Compound; Symmetry; Theory; Result
Ba2RhSbO6; Fm-3m; r2SCAN meta-GGA; "volume of the conventional unit cell (40 atoms) 537.2 Å³; volume per atom 13.43 Å³"
PbIn2ThBr8; P2/m; r²SCAN+rVV10; cell volume (Z = 1) 457.0 Å³
rubidium hexafluorotitanate(IV); P-3m1; PET-OMat-S (machine-learned potential); "unit cell volume 155.2 Å³; number of formula units Z 1"
CaFeCoBi2; I-4m2; PET-OMat-S (machine-learned potential); "conventional cell volume 230.0 Å³; number of formula units Z 2"
ordered GeSe0.5Te0.5; R-3m; DFT (PBEsol); "unit-cell volume (hexagonal axes) 564.9 Å³; number of atoms in the cell 24"
InSc2BN4; Cm; SevenNet-0 (machine-learned potential); cell volume (16 atoms) 231.2 Å³
Y2Cu2Se; R-3m; r2SCAN meta-GGA; "cell volume V (hexagonal axes) 316.5 Å³; number of formula units Z 3"
AlB2P2Sb; P3m1; DFT-LDA; unit cell volume (Z = 1) 98.94 Å³
TiW8; I4/mmm; DFT (PBEsol); "conventional cell volume 280.9 Å³; number of atoms in the cell 18"
La2Cu2Al; Immm; r²SCAN+rVV10; "cell volume V (Z = 2) 221.1 Å³; volume per atom 22.11 Å³"
HfGe5N8; I-4; DFT (PBEsol); volume of the conventional unit cell (Z = 2) 335.1 Å³
zinc-blende GaSb; F-43m; PET-MAD (a learned potential that was trained on r²SCAN), at its own relaxed structure and not DFT's; "cell volume V 231.2 Å³; number of atoms in the cell 8"
K2ScBO4; F-43m; r²SCAN+SOC; "unit cell volume 483.0 Å³; number of formula units Z 4; volume per atom 15.10 Å³"
ordered Mo0.125W0.875N; Imm2; PET-OMat-S (machine-learned potential); "volume of the unit cell 328.6 Å³; number of atoms in the cell 32"
CdHgZnS3; P3m1; Stillinger-Weber (force field); "unit cell volume 138.6 Å³; number of formula units Z 1; volume per atom 23.11 Å³"
LaH2Br; R-3m; rev-vdW-DF2; "unit cell volume (hexagonal axes) 443.7 Å³; number of formula units Z 6"